PET-OMat-S (machine-learned potential) gives B3BiAsSb (space group P3m1) a volume of the conventional unit cell of 106.8 Å³ and a number of atoms in the cell of 6.
DFT (r2SCAN) gives Sr2CoPtN (space group P4/mmm) a unit cell volume of 101.1 Å³, a number of atoms in the cell of 5 and a volume per atom of 20.21 Å³.
DFT (PBEsol) predicts that RbBeBr2Cl (space group Cmc2_1) has a unit cell volume (20 atoms) of 606.1 Å³.
r2SCAN+rVV10 predicts that Ba2CrSbO6 (space group Fm-3m) has a unit cell volume of 518.8 Å³ and a number of atoms in the cell of 40.